Calculations on Ba3ZrNb2O9 (space group No. 194) (start: r²SCAN) with derived from DFT (r2SCAN) yield a band gap of the r2SCAN run from which G0W0 starts of 0.57 eV.